DFT results

| Compound | Space group | Theory | Remark | Result |
|---|---|---|---|---|
| tetragonal Mg1 Mn1 Pd2 | P4/mmm | r2SCAN | - | unit cell volume 61.08 Å³; number of atoms in the cell 4 |
| orthorhombic Mo1 Re1 S2 Te2 | Imm2 | PET-MAD-S 1.6 (machine-learned potential) | - | unit cell volume (Z = 4) 524.6 Å³ |
| monoclinic Ca2 Li1 O4 Sc1 | C2 | r2SCAN | - | unit cell volume 192.3 Å³; number of formula units Z 2 |
| VNiSi2 | Pnnm | r2SCAN | - | unit cell volume 581.8 Å³; number of atoms in the cell 48 |
| FeCo2Ni | P4/mmm | LDA | - | unit cell volume 40.63 Å³; number of formula units Z 1 |
| tetragonal Ca1 Ni1 Pd1 Si2 | I4̄m2 | HSE12s | - | unit cell volume (Z = 2) 162.7 Å³ |
| BaSrCaReS6 | I-4 | PET-OMat-S (machine-learned potential) | - | unit cell volume 491.5 Å³; number of atoms in the cell 20 |
| cubic Cd1 Mn1 | Pm3̄m | LDA | - | unit cell volume (2 atoms) 30.91 Å³ |
| tetragonal B2 C2 Lu1 | I4/mcm | r2SCAN | - | unit cell volume 194.3 Å³; number of formula units Z 4; volume per atom 9.715 Å³ |
| NbFeCoSi | F-43m | r2SCAN | - | unit cell volume (16 atoms) 198.9 Å³ |
| orthorhombic Sn1 Te1 | Pnma | rVV10 | - | unit cell volume 272.9 Å³; number of formula units Z 4 |
| orthorhombic CuTe | - | LDA | - | unit cell volume (Z = 2) 84.68 Å³ |
| monoclinic F12 Mo5 N12 Ni3 Si6 | Pm | r2SCAN+rVV10 | - | unit cell volume (Z = 2) 837.5 Å³ |
| orthorhombic Re1 Ta1 W1 | Cmmm | r2SCAN | - | unit cell volume 193.1 Å³; number of formula units Z 4 |
| MnFePtPd | Imm2 | HSE06 | doubtful: it relaxed to a cell whose proportions differ from the given one's by over 8% | unit cell volume (8 atoms) 120.2 Å³ |
| orthorhombic Co1 Rh1 Sc1 | Imma | PET-OMat-S (machine-learned potential) | - | unit cell volume (Z = 4) 180.9 Å³ |